First-principles data

- C24H30B2N2O2 [P-1]: r2SCAN+rVV10 O 2p electron count per atom (filled states) 4.6, occupied O 2p band center relative to the valence band maximum -4.61 eV, N 2p electron count per atom (filled states) 3.2, occupied N 2p band center relative to the valence band maximum -6.26 eV
- Li₄BiInO₆ [C2]: r2SCAN Bi 6s electron count per atom (filled states) 1.0, occupied Bi 6s band center relative to the valence band maximum -8.17 eV, Bi 6p electron count per atom (filled states) 1.1, occupied Bi 6p band center relative to the valence band maximum -3.59 eV, In 5s electron count per atom (filled states) 0.6, occupied In 5s band center relative to the valence band maximum -4.41 eV
- AlPTe₄ [P4̄2c]: r2SCAN+rVV10 Al 3p electron count per atom (filled states) 1.8, occupied Al 3p band center relative to the valence band maximum -5.20 eV, P 3p electron count per atom (filled states) 3.3, occupied P 3p band center relative to the valence band maximum -4.72 eV, Te 5s electron count per atom (filled states) 1.8, occupied Te 5s band center relative to the valence band maximum -10.61 eV
- Y₂Ni₂GaAl [Pm]: r2SCAN Y 4d electron count per atom (filled states) 2.2, occupied Y 4d band centre relative to EF -2.24 eV, Ni 3d electron count per atom (filled states) 8.9, occupied Ni 3d band centre relative to EF -1.89 eV, Ga 4s electron count per atom (filled states) 1.2, occupied Ga 4s band centre relative to EF -6.57 eV
- CaSe2 [I4/mcm]: r2SCAN Se 4p electron count per atom (filled states) 4.7, occupied Se 4p band center relative to the valence band maximum -3.35 eV
- CH6CdCl3N3 [Pnma]: r2SCAN+rVV10 Cd 4d electron count per atom (filled states) 10, occupied Cd 4d band center relative to the valence band maximum -6.53 eV, C 2p electron count per atom (filled states) 1.8, occupied C 2p band center relative to the valence band maximum -5.91 eV, N 2p electron count per atom (filled states) 4.2, occupied N 2p band center relative to the valence band maximum -4.71 eV
- AgMg2Nb2O8 [P-1]: r2SCAN Ag 4d electron count per atom (filled states) 9.3, occupied Ag 4d band center relative to the valence band maximum -2.84 eV, Nb 4d electron count per atom (filled states) 2.5, occupied Nb 4d band center relative to the valence band maximum -4.05 eV, O 2p electron count per atom (filled states) 5.0, occupied O 2p band center relative to the valence band maximum -2.76 eV
- C₁₃H₁₈N₂O₅ [P2₁]: r2SCAN+rVV10 N 2p electron count per atom (filled states) 3.3, occupied N 2p band center relative to the valence band maximum -4.01 eV